crystal	space group	method	result
Ti3Cu4In	#123	r2SCAN meta-GGA	magnetisation 0.23 T; spin polarisation at Fermi level 5 %
FeCo3	C2/m	r2SCAN meta-GGA	magnetisation 2.24 T; spin polarisation at Fermi level -63 %
YSc2AuN	P4/mmm	r2SCAN meta-GGA	magnetisation 0.12 T; spin polarisation at Fermi level -6 %
VAt3	#193	r²SCAN+rVV10	magnetisation 0.16 T; spin polarisation at Fermi level 99 %
LiMnPu2O8	#65	r²SCAN+U	magnetisation 0.65 T
Ag3FeF7	#8	r²SCAN+U	magnetisation 0.31 T
Mn4As3	#12	r2SCAN meta-GGA	magnetisation 0.41 T; spin polarisation at Fermi level 26 %
Ta2Ni3Si	#166	r2SCAN meta-GGA	magnetisation 0.42 T; spin polarisation at Fermi level 8 %
Tl2Cu2NpS4	#12	r2SCAN meta-GGA	magnetisation 0.17 T
Ti2Ni3Pt4	#12	r2SCAN meta-GGA	magnetisation 0.12 T; spin polarisation at Fermi level -7 %
Tl2NiCo3F12	#12	r²SCAN+U	magnetisation 0.13 T
CuCoAlO4	P4122	r²SCAN+U	magnetisation 0.18 T; spin polarisation at Fermi level -100 %